monoclinic monocalcium gallate, Li on the Ca site (Li_Ca), Wyckoff 4e, x = 0.46, y = 0.24, z = 0.15
functional: DD-RSH-CAM
(3+/2+) level relative to the valence band maximum: 1.51 eV
(3+/2+) level's depth below the conduction band minimum: 5.29 eV
(0/-) level relative to the valence band maximum: 2.59 eV
(0/-) level's depth below the conduction band minimum: 4.22 eV

spinel CdSc2Se4, interstitial H (H_i)
functional: r²SCAN+rVV10 with HSE06 band edges
remark: further charges may be stable
(+/-) level relative to the valence band maximum: 1.32 eV
(+/-) level's depth below the conduction band minimum: 0.04 eV

ordered In1.5Ga0.5O3 in R-3, N on the O site (N_O), Wyckoff position 18f (0.02, 0.2, 0.4)
functional: r²SCAN with HSE06 band edges
remark: further charges may be stable
(3+/0) level relative to the valence band maximum: 1.18 eV
(3+/0) level's depth below the conduction band minimum: 1.81 eV
(0/-) level relative to the valence band maximum: 2.04 eV
(0/-) level's depth below the conduction band minimum: 0.96 eV

Bi2S6O21 in P-1, interstitial H (H_i)
functional: r²SCAN with HSE06 band edges
(+/-) level relative to the valence band maximum: 3.23 eV
(+/-) level's depth below the conduction band minimum: 2.72 eV

skutterudite iridium triarsenide, Sn on the As site (Sn_As)
functional: HSE06
(0/-) level relative to the valence band maximum: 0.00 eV
(0/-) level's depth below the conduction band minimum: 0.75 eV

β-gallium sesquioxide, defect pair of F on the O site and Ge on the Ga site (F_O–Ge_Ga)
functional: r2SCAN
(2+/0) level relative to the valence band maximum: 2.76 eV

alpha-mercury(II) sulfide, missing Hg atom (v_Hg)
functional: HSE06
(2+/0) level relative to the valence band maximum: 0.96 eV
(2+/0) level's depth below the conduction band minimum: 1.34 eV
(0/2-) level relative to the valence band maximum: 1.05 eV
(0/2-) level's depth below the conduction band minimum: 1.25 eV

Al6Ge5 in R-3c, missing Al atom (v_Al)
functional: r²SCAN with HSE06 band edges
(0/-) level relative to the valence band maximum: 0.00 eV
(0/-) level's depth below the conduction band minimum: 0.82 eV

amorphous ZrSiO4, C on the O site (C_O), averaged over sites
functional: HSE06
remark: this method failed its lab check; a learned potential made the glass
(0/2-) level relative to the valence band maximum: 3.83 eV
(0/2-) level's depth below the conduction band minimum: 1.74 eV
(+/2-) level relative to the valence band maximum: 3.66 eV
(+/2-) level's depth below the conduction band minimum: 1.91 eV

AgIn3P2Se2 in P-4m2, In-on-Ag antisite (In_Ag)
functional: r²SCAN+rVV10 with HSE06 band edges
remark: further charges may be stable
(2+/+) level relative to the valence band maximum: 0.90 eV
(2+/+) level's depth below the conduction band minimum: 0.04 eV
(+/0) level relative to the valence band maximum: 0.93 eV
(+/0) level's depth below the conduction band minimum: 0.01 eV

titanite-type CaGe2O5 in C2/c, Ge vacancy, site 4e at 0 0.69 0.25
functional: r²SCAN with HSE06 band edges
(3+/2+) level relative to the valence band maximum: 0.49 eV
(3+/2+) level's depth below the conduction band minimum: 4.14 eV
(2+/+) level relative to the valence band maximum: 1.50 eV
(2+/+) level's depth below the conduction band minimum: 3.13 eV
(+/0) level relative to the valence band maximum: 2.00 eV
(+/0) level's depth below the conduction band minimum: 2.63 eV

germanium disulphide in P42/nmc, P on the S site (P_S)
functional: HSE06
(+/0) level relative to the valence band maximum: 1.17 eV
(+/0) level's depth below the conduction band minimum: 1.09 eV
(0/-) level relative to the valence band maximum: 1.67 eV
(0/-) level's depth below the conduction band minimum: 0.60 eV